DFT results

1. rhombohedral HfNb<sub>3</sub>WC<sub>5</sub> (space group R3m): MACE-MPA-0 (machine-learned potential) unit-cell volume (hexagonal axes, Z = 3) 342.1 Å³
2. V3W5 (space group P4/mmm): r²SCAN unit-cell volume (8 atoms) 118.4 Å³
3. cubic LuVF<sub>6</sub> (space group Fm-3m): PET-OMat-S (machine-learned potential) unit-cell volume (Z = 4) 548.9 Å³
4. RuRh4Pt4 (space group I4/mmm): GGA-PBEsol unit-cell volume 254.8 Å³, number of formula units Z 2
5. rhombohedral Ti<sub>2</sub>Ru<sub>3</sub>Sn<sub>2</sub> (space group R3m): r²SCAN unit-cell volume (hexagonal axes) 357.0 Å³, number of formula units Z 3, volume per atom 17.00 Å³
6. SrMg2As2 (space group P-3m1): r²SCAN unit-cell volume 124.8 Å³, number of atoms in the cell 5
7. MnCu7 (space group I4/mmm): GGA-PBEsol unit-cell volume 186.8 Å³, number of atoms in the cell 16
8. MnP-type tungsten phosphide (space group Pnma): GGA-PBEsol unit-cell volume (Z = 4) 114.2 Å³
9. monoclinic Ti<sub>3</sub>AlCrN<sub>5</sub> (space group Cm): PET-OMat-S (machine-learned potential) unit-cell volume (20 atoms) 183.5 Å³
10. cubic thallium trifluoride (space group Fd-3m): r²SCAN unit-cell volume 1553 Å³, number of atoms in the cell 64
11. BaAcO2Br (space group I4mm): GGA-PBEsol unit-cell volume 244.6 Å³, number of formula units Z 2
12. cubic MnNiInSn (space group F-43m): PET-OMat-S (machine-learned potential) unit-cell volume 293.9 Å³, number of atoms in the cell 16
13. tetragonal YCo<sub>2</sub>BSi (space group I4mm): SevenNet-l3i5 (machine-learned potential) unit-cell volume (Z = 2) 131.8 Å³, volume per atom 13.18 Å³
14. monoclinic AgCdAlSe<sub>3</sub> (space group Cm): GGA-PBEsol unit-cell volume 305.2 Å³, number of atoms in the cell 12, volume per atom 25.43 Å³
15. orthorhombic WCoPt (space group Imm2): PET-OMat-S (machine-learned potential) unit-cell volume 83.81 Å³, number of formula units Z 2
16. orthorhombic BiAlRuTe<sub>5</sub> (space group Pnma): r²SCAN+rVV10 unit-cell volume (32 atoms) 1003 Å³